Calculated properties

Formula & Symmetry & Case & Method & Remark & Result \\
\hline
Ac$_2$Ca$_3$N$_6$Pu & C2/m & - & r2SCAN & - & energy offset ΔE to the next same-spin valence band 0.48 eV \\
Li$_2$MnS$_4$Sc & P2/m & - & r2SCAN & - & local magnetic moment on Mn 3.81 μ_B \\
Au$_2$MgSrZn$_2$ & P$\bar{3}$m1 & - & r2SCAN & - & bulk modulus B$_0$ 66 GPa \\
AsOYZn & P4/nmm & (101)-oriented surface, terminated by Y over ZnO & r2SCAN & - & surface formation energy 0.93 J/m2 \\
ordered LiTiNiGa$_{0.5}$Al$_{0.5}$ & P$\bar{4}$m2 & - & r2SCAN & - & principal EFG component V$_{zz}$ at the Al site -0.105 ×10²¹ V/m²; quadrupole asymmetry parameter for aluminum 0.00; Al quadrupolar coupling magnitude 0.371 MHz; position of the highest-frequency peak in the aluminum NQR spectrum 0.111 MHz \\
MgMnPd2 & P4/mmm & - & r2SCAN with spin–orbit coupling & - & magnetocrystalline anisotropy coefficient -0.52 MJ/m³; anisotropy energy E$_{ani}$ -0.20 meV per magnetic atom; magnetic polarization J (spin only) 0.89 T \\
AuBr$_2$S$_2$Se$_4$ & P$\bar{1}$ & - & r2SCAN+rVV10 shifted to the HSE06 gap & - & zero-frequency electronic refractive index 3.03; ε$_∞$ 9.16; optical constant n at 589 nm 3.18; long-wavelength birefringence 0.795; 589 nm birefringence 0.857; photon energy at which the direct absorption coefficient reaches 1 μm⁻¹ 1.11 eV \\
GaIr$_2$Zr & P4/mmm & - & HSE06 & - & D(E) averaged from about 0.2 eV below to about 0.2 eV above E$_F$ 0.247 states/eV per atom; arithmetic mean of the Voigt and Reuss shear moduli 92.25 GPa; E$_{VRH}$ 244.3 GPa; C$_{11}$ 327.1 GPa; C$_{12}$ 182.8 GPa; C$_{13}$ 169.3 GPa \\
HfRhSc$_2$ & P4/mmm & - & r2SCAN & - & cohesive energy with SOC 5.28 eV atom⁻¹ \\
hexagonal Y$_3$MnAl$_3$Ge$_2$ (yttrium manganese aluminum germanide) & P$\bar{6}$2m & - & PBEsol+DMFT & - & largest paramagnetic-state d-shell local moment at long times 2.166 μ_B; largest unscreened (instantaneous) d-shell local moment 2.699 μ_B \\
CuInMg$_2$S$_4$ & I$\bar{4}$2m & Cu$_{\mathrm{Mg}}$ & HSE06 & further charges may be stable & acceptor ionization energy (0/-) 0.83 eV; charge-state transition level (0/-) under the CBM 1.57 eV \\
InNpO$_4$ & Cmmm & - & r2SCAN+U & - & neptunium 5f occupation number per atom 3.6; occupied Np 5f band centre relative to the VBM -1.64 eV; oxygen 2p occupation number per atom 4.7; occupied O 2p band centre relative to the VBM -3.08 eV \\